Computed values

r²SCAN predicts that the (100) surface of Hf4CN3 [Pm-3m] (ending in Hf2N2 over Hf2CN and, on the other side, ending in Hf2CN over Hf2N2) has a mean surface excess energy per unit area of 1.69 J m-2 and a mean direction-averaged surface stress (tensile positive) of 3.8 N/m. r²SCAN gives the (0 1 0) LaIrIn4 surface [No. 63] (outermost layer In, subsurface La and, on the other side, outermost layer 2 In, subsurface In) a mean surface excess energy per unit area of 1.01 J m-2 and a mean direction-averaged surface stress (tensile positive) of 0.0 N/m. r2SCAN+rVV10 gives the (110) surface of Cu2BeGeTe4 [I-4] (ending in CuGeTe2 over CuBeTe2 and, on the other side, ending in CuBeTe2 over CuGeTe2) a mean surface excess energy per unit area of 0.60 J m-2 and a mean direction-averaged surface stress (tensile positive) of 0.5 N/m. r²SCAN predicts that the (0001) Ru2Pt3 surface [No. 166] (outermost layer Pt, subsurface Pt and Ru and, on the other side, outermost layer Pt, subsurface Ru) has a mean surface excess energy per unit area of 1.32 J m-2 and a mean direction-averaged surface stress (tensile positive) of 4.5 N/m. r²SCAN predicts that the (0 0 1) Ta3Co5B2 surface [No. 127] (outermost layer 5 Co, subsurface Ta3B2 and, on the other side, outermost layer Ta3B2, subsurface 5 Co) has a mean surface excess energy per unit area of 3.46 J m-2 and a mean direction-averaged surface stress (tensile positive) of 3.8 N/m. r²SCAN gives the (0001) MgGa2 surface [No. 194] (outermost layer Mg, subsurface Ga and, on the other side, outermost layer Ga, subsurface Ga) a mean surface excess energy per unit area of 0.82 J m-2 and a mean direction-averaged surface stress (tensile positive) of 0.6 N/m. r²SCAN predicts that the (1 1 1) Ca2BiO4 surface [No. 227] (outermost layer 1.5 O (out of 4 O), subsurface Bi and, on the other side, outermost layer 2.5 O (out of 4 O), subsurface 3 Ca) has a mean surface excess energy per unit area of 0.88 J m-2 and a mean direction-averaged surface stress (tensile positive) of -0.3 N/m. r²SCAN gives the (0001) LaPdCu surface [No. 187] (outermost layer La, subsurface PdCu and, on the other side, outermost layer PdCu, subsurface La) a mean surface excess energy per unit area of 1.22 J m-2 and a mean direction-averaged surface stress (tensile positive) of 0.7 N/m. r²SCAN predicts that the (0 1 0) Pr5Ni6In11 surface [No. 65] (outermost layer Ni, subsurface 2 Ni and, on the other side, outermost layer PrIn5, subsurface Ni) has a mean surface excess energy per unit area of 1.15 J m-2 and a mean direction-averaged surface stress (tensile positive) of 1.5 N/m. r²SCAN predicts that the (10-11) Lu2CoAl3 surface [No. 194] (outermost layer a half-occupied layer of Lu, subsurface Al and, on the other side, outermost layer a half-occupied layer of Lu, subsurface Lu and 2 Al) has a mean surface excess energy per unit area of 1.67 J m-2 and a mean direction-averaged surface stress (tensile positive) of 1.6 N/m. r²SCAN gives the (1 1 1) CuFeSe2 surface [No. 111] (outermost layer CuFe2, subsurface 3 Se and, on the other side, outermost layer Cu, subsurface Se) a mean surface excess energy per unit area of 0.58 J m-2 and a mean direction-averaged surface stress (tensile positive) of 0.1 N/m. r²SCAN gives the (10-10) CaCu5-type SrPt5 surface (outermost layer Pt, subsurface 2 Pt and, on the other side, outermost layer SrPt, subsurface Pt) a mean surface excess energy per unit area of 1.56 J m-2 and a mean direction-averaged surface stress (tensile positive) of 1.2 N/m. r2SCAN+U gives the (10-14) Bi2NiTiO6 surface [No. 146] (outermost layer O, subsurface 2 O) a mean surface excess energy per unit area of 0.94 J m-2 and a mean direction-averaged surface stress (tensile positive) of 0.1 N/m. r2SCAN+U predicts that the (0 0 1) double perovskite Ca2NiWO6 surface (outermost layer Ca2O2, subsurface 2 O and, on the other side, outermost layer 2 O, subsurface NiW) has a mean surface excess energy per unit area of 1.38 J m-2, an occupied surface-state energy relative to the VBM of 0.54 eV and a mean direction-averaged surface stress (tensile positive) of 1.1 N/m. r2SCAN+rVV10 gives the (1 1 0) Ag2CuAsSe4 surface [No. 82] (outermost layer Se, subsurface AgAs and, on the other side, outermost layer Se, subsurface AgCu) a mean surface excess energy per unit area of 0.46 J m-2 and a mean direction-averaged surface stress (tensile positive) of 0.7 N/m. r²SCAN predicts that the (1 1 1) Ca2Pd2Ge surface [No. 43] (outermost layer CaPd, subsurface Ca and, on the other side, outermost layer Ca, subsurface Ge) has a mean surface excess energy per unit area of 0.94 J m-2 and a mean direction-averaged surface stress (tensile positive) of 1.3 N/m.